Task: estimate the PBEsol result for CaZnGeS4 (I-4).
Answer: calculated VBM–CBM gap 1.69 eV